Formula  Space group  Functional  Remark  Total spin moment [μB/formula unit]
V2Ti2O7  #12  r2SCAN meta-GGA  other calculations of this phase find no net moment  4.00
LiMn6Ge6  #191  r2SCAN meta-GGA  the magnetic order is undecided  14.26
VSn2S5Se  #156  r²SCAN+rVV10  another spin order may be lower  1.02
Pb2TiRuO6  P4/mmm  HSE06 hybrid DFT  doubtful: a missing or small moment may come from starting with too little spin, or none  0.00
MnOsSi2  #225  r2SCAN meta-GGA  -  0.61
PdAs2O6  P-31m  r²SCAN+rVV10  -  0.00
LaTcB  #129  GGA-PBEsol  -  0.00
Ba2SrFeN3  #169  r2SCAN meta-GGA  -  0.00
HfVSSe3  #156  HSE06 hybrid DFT  another spin order may be lower  1.01
HoCoGe3  #65  r2SCAN meta-GGA  4f moments left out  0.00
ScTiSi  #129  GGA-PBEsol  -  0.00
YScNi  #11  r2SCAN meta-GGA  -  0.00
Mn3IrRhSe8  #8  r2SCAN meta-GGA  not the ground state  11.01
EuCu4P3  #123  GGA-PBEsol  -  6.66
TbRh3Sn2  #164  GGA-PBEsol  4f moments left out  0.00
PbVSe3  #194  GGA-PBE  another spin order may be lower  0.58